Computed values

| Crystal | Symmetry | Theory | Remark | Total magnetic moment [μB/formula unit] |
|---|---|---|---|---|
| LaAu<sub>3</sub>Si<sub>2</sub> | C2/m | r2SCAN+rVV10 | - | 0.00 |
| MnCrTe2I | Pnma | r2SCAN+rVV10 | - | 8.0 |
| GdN | Fm-3m | HSE | - | 7.0 |
| CoCu<sub>4</sub>Al<sub>2</sub> | I4mm | optB86b-vdW | another spin order may be lower | 1.49 |
| La2FeCdO6 | R-3 | HSE | doubtful: the run may have ended in a false, metastable or unconverged electronic or spin state; another spin order may be lower | 2.0 |
| CaNi(SO<sub>4</sub>)<sub>2</sub> | C2/m | r2SCAN+U | - | 0.00 |
| Ba<sub>2</sub>Fe<sub>2</sub>Zn<sub>2</sub>As<sub>3</sub>P | P4mm | r²SCAN | - | 0.00 |
| LaPtTlH<sub>2</sub> | P6<sub>3</sub>/mmc | r²SCAN | - | 0.00 |
| PaON | Pnma | optB86b-vdW | - | 0.00 |
| Cs2(SH)I | P21/m | r2SCAN+rVV10 | - | 0.00 |
| La<sub>2</sub>ScIn | Fm-3m | GGA-PBE | - | 0.73 |
| Ca<sub>5</sub>Ir<sub>3</sub>S<sub>6</sub>O<sub>6</sub> | P-62m | GGA-PBEsol | another spin order may be lower | 3.25 |
| Cu<sub>4</sub>IrO<sub>4</sub> | I4/m | r²SCAN | - | 0.00 |
| Li<sub>2</sub>MgPt<sub>4</sub>Zn | P4/mmm | r²SCAN | - | 0.00 |
| Nb<sub>2</sub>Cr<sub>4</sub>C<sub>3</sub> | P4mm | r²SCAN | - | 0.00 |
| Li<sub>3</sub>ThSnAs<sub>3</sub> | R-3m | r2SCAN+rVV10 | - | 0.00 |
| MgCN2 | F222 | r²SCAN | - | 0.00 |
| YScS<sub>2</sub> | R-3m | r²SCAN | - | 0.00 |
| LiNi3 | Pm-3m | PBEsol+SOC | - | 1.40 |
| TlI<sub>7</sub> | P2<sub>1</sub>2<sub>1</sub>2 | r2SCAN+rVV10 | - | 0.00 |
| Li<sub>8</sub>CeO<sub>6</sub> | R-3 | r²SCAN | - | 0.00 |
| TlDy3Te2 | Immm | r²SCAN | 4f moments left out | 0.00 |
| HfMoAl | Amm2 | r²SCAN | - | 0.00 |
| Hf<sub>3</sub>GeB<sub>4</sub> | P-6m2 | GGA-PBEsol | - | 0.00 |
| HgMnO<sub>3</sub> | Pm-3m | GGA-PBE | another spin order may be lower | 2.97 |
| Ba<sub>2</sub>AlNbO<sub>6</sub> | Fm-3m | HSE | - | 0.00 |
| Bi<sub>2</sub>InTe<sub>4</sub> | R-3m | rev-vdW-DF2 | - | 0.00 |
| HgZnO<sub>2</sub> | I-4m2 | r²SCAN | - | 0.00 |
| BaMg<sub>2</sub>AgIn | I4mm | r²SCAN | - | 0.00 |
| AgSn<sub>15</sub>Te<sub>16</sub> | Im-3m | r2SCAN+rVV10 | - | 0.00 |
| CsSc<sub>2</sub>OTeSe | P4mm | r²SCAN | - | 0.00 |
| Hf<sub>2</sub>ZrInN | Cmcm | r²SCAN | - | 0.00 |